We ran HSE06 hybrid DFT on NiPS4 [No. 12] and found that its calculated electronic band gap is 0.00 eV. When Sc6SnPbS [No. 156] is calculated with r2SCAN meta-GGA, the crystallographic density D_x is 5.198 g/cm^3, the mean NN distance is 2.627 Å, the unit cell dimension a is 6.549 Å, the c is 5.399 Å, the average distance from Sn to its 12 nearest neighbors is 3.251 Å and the average distance from Pb to its 12 nearest neighbors is 3.256 Å. We ran DFT (PBEsol) on ZrTaPt8 [Cmmm] (on the lattice of ZrTaAu8) and found that its calculated electronic band gap is 0.00 eV. We ran r2SCAN meta-GGA on Co2Pt3Cu [No. 123] and found that its density of electronic states at ε_F is 0.66 per eV per atom. When Tl3RhO6 [No. 148] is calculated with r2SCAN meta-GGA, the opaque-surface solar absorptance α_sol is 71 %, the visible light transmission (VLT) through a 10 nm film is 47 %, the width of the hyperbolic region is 0.00 eV and the mean imaginary dielectric constant ε₂ due to interband transitions at wavelengths of 800 to 2500 nm is 4.2. We ran DFT-LDA on TiGeSi [No. 15] and found that its E_f is -0.57 eV per atom. We ran r2SCAN meta-GGA on sodium tetrahydroxyborate [No. 19] and found that its hole effective mass along b is 11 mₑ, its hole effective mass along the c axis is 12 mₑ and its hole effective mass along a is 13 mₑ. We ran r2SCAN+rVV10 on C6H9N3O5S [No. 9] and found that its 44 component of the elastic stiffness tensor in Voigt notation is 6.8 GPa, its 55 component of the elastic stiffness tensor in Voigt notation is 4.9 GPa, its 66 component of the elastic stiffness tensor in Voigt notation is 6.7 GPa, its 15 component of the elastic stiffness tensor in Voigt notation is -0.7 GPa, its 25 component of the elastic stiffness tensor in Voigt notation is 1.4 GPa and its 35 component of the elastic stiffness tensor in Voigt notation is 2.3 GPa. We ran r2SCAN+rVV10 on Pmc21 AlGaN2(010) [wurtzite (10-10)] on R3m InSe(0001) and found that its ideal work of separation (W_sep) is 0.37 J/m2, its shortest interatomic distance across the interface is 2.90 Å and its interface dipole (ID) is 0.35 eV. We ran DFT (PBEsol) on MoRuCo [No. 38] (-1% biaxial strain in the (001) plane) and found that its average volume per atom is 12.7 Å³ per atom. We ran HSE06 hybrid DFT on TaVIr6Al4 [No. 139] and found that its calculated electronic band gap is 0.00 eV. We ran WC on InBi [P4/nmm] (+1.5% shear strain between [100] and [001]) and found that its near-Fermi-level density of states (DOS, window half-width ≈ 0.2 eV) is 0.274 states/eV per atom and its Fermi velocity averaged over the Fermi surface is 6.533 10⁵ m/s. We ran r2SCAN meta-GGA on a dilute N solute on B's site in Co2B [I4/mcm] (remark: with a chemical potential of -0.57 eV for the replaced atom) and found that its solution energy E_sol (elemental solute reference) is 2.20 eV. When PrPdZn [P-62m] is calculated with r2SCAN meta-GGA, the lightness in the CIE L*a*b* color space is 79, the CIE 1976 a* coordinate is -2, the colour coordinate b* is 8 and the metric chroma C*_ab is 8. When EuCuP [No. 194] is calculated with r2SCAN meta-GGA, the 1D u_rms(Eu) at 0 K is 0.036 Å, the 1D u_rms(Cu) at 0 K is 0.044 Å and the 1D u_rms(P) at 0 K is 0.050 Å. When RhCo5Ni4 [P3m1] is calculated with r2SCAN meta-GGA, the E_f is 0.02 eV per atom. When a neutral vacant B site (VB) in AlB2-type chromium diboride [No. 191] (B-rich) is calculated with r2SCAN meta-GGA, the unrelaxed formation energy E_f is 1.40 eV and the total moment difference (final − initial) is 0.3 μB. We ran HISS on PdZnSb2 [No. 164] and found that its calculated electronic band gap is 0.00 eV. We ran r2SCAN meta-GGA on Ti2PtCu2AuZn2 [No. 115] and found that its Ti 3d PDOS at E_F (states/eV/Ti atom) is 1.67, its Pt 5d PDOS at E_F (states/eV/Pt atom) is 0.27, its Cu 3d PDOS at E_F (states/eV/Cu atom) is 0.22, its Au 5d PDOS at E_F (states/eV/Au atom) is 0.086 and its Zn 3d PDOS at E_F (states/eV/Zn atom) is 0.010. We ran r2SCAN meta-GGA on Zr2RhIr3Si4 [P-4m2] and found that its mean imaginary dielectric constant ε₂ due to interband transitions at wavelengths of 800 to 2500 nm is 27. When Ru2Ir3Co [Amm2] (+2% uniaxial strain along [100]) is calculated with DFT (PBEsol), the magnetization M is 0.15 μB/atom. We ran r2SCAN+rVV10 on C18H13FO2 [No. 4] and found that its E_hull is 197 meV/atom, its energy of cohesion is 5.34 eV per atom and its crystallographic density D_x is 1.45 g/cm^3. When AsP3 [No. 8] is calculated with r2SCAN+rVV10, the 44 component of the elastic stiffness tensor in Voigt notation is 51.9 GPa, the 55 component of the elastic stiffness tensor in Voigt notation is 34.4 GPa, the 66 component of the elastic stiffness tensor in Voigt notation is 27.3 GPa, the 15 component of the elastic stiffness tensor in Voigt notation is -19.2 GPa, the 25 component of the elastic stiffness tensor in Voigt notation is -6.9 GPa and the 35 component of the elastic stiffness tensor in Voigt notation is -44.9 GPa. We ran r2SCAN meta-GGA on Mn3NiIr4(001) surface [No. 47] (NiIr-terminated, with MnIr beneath) and found that its E_vac − E_F is 5.03 eV. When AlWReO8 [No. 156] is calculated with r2SCAN+rVV10, the energy separation ΔE to the next valence band is 0.00 eV. We ran r2SCAN+rVV10 on C4H4CoN2O6V2 [C2/c] and found that its AFM ordering temperature (T_N) is 5.4 K, its magnetic ordering temperature in the mean-field approximation is 7.7 K, its Curie-Weiss temperature θ_CW is -8.7 K, its bandwidth of spin-wave excitations is 1.4 meV, its maximum magnon velocity is 0.81 km/s and its magnon velocity (minimum) is 0.48 km/s. We ran r2SCAN meta-GGA on LaMgGe [No. 129] and found that its bare plasma frequency ω_pl is 2.04 eV, its rms band velocity at the Fermi level is 3.64 ×10⁵ m/s, its bulk resistivity × electron mean free path is 46.3 ×10⁻¹⁶ Ω m², its plasma frequency along the direction where it is lowest is 1.96 eV, its plasma frequency along the direction where it is highest is 2.07 eV and its best-axis ρλ is 43.8 ×10⁻¹⁶ Ω m². When Y4GeTe2Se [No. 10] is calculated with r2SCAN+rVV10, the lightness in the CIE L*a*b* color space is 62, the CIE 1976 a* coordinate is 0.00, the colour coordinate b* is 2 and the metric chroma C*_ab is 2. We ran r2SCAN+rVV10 on Sn0.58In0.24Mg0.18Ox glass (remark: a learned potential made the glass) and found that its high-frequency relative permittivity (ε_∞) is 4.14 and its static permittivity ε_s is 14.7. We ran r2SCAN meta-GGA on Hf2NiRuSb2 [No. 122] (at 300 K) and found that its κ_ph ∥ a is 12 W m-1 K-1, its lattice thermal conductivity along the b axis is 12 W m-1 K-1 and its lattice thermal conductivity κ_l in the c direction is 11 W m-1 K-1. We ran HSE06 hybrid DFT on the Ga–Sn complex (GaSi–SnSi) in low quartz (silica) (remark: the host may rearrange around Ga_Si–Sn_Si(+1)) and found that its total magnetization for charge state q = +1 is 2 μB. We ran r2SCAN meta-GGA on V3WMo8 [No. 71] and found that its spectral reflectance R(λ) at 450 nm is 58 %, its spectral reflectance R(λ) at 550 nm is 58 %, its spectral reflectance R(λ) at 633 nm is 58 % and its spectral reflectance R(λ) at 650 nm is 59 %.